Calculated properties

## Cu as an interstitial at the interface of SiO2 on Si0.75Ge0.25(001), 0.83×10¹⁴ per cm²
r2SCAN results
remark: a nearly equal site gives another shift; includes band bending; an idealized interface; this method failed its lab check
dopant-induced potential step at the SiO<sub>2</sub>/Si<sub>0.75</sub>Ge<sub>0.25</sub> interface (positive when SiO<sub>2</sub> bands rise relative to Si<sub>0.75</sub>Ge<sub>0.25</sub>): -0.26 eV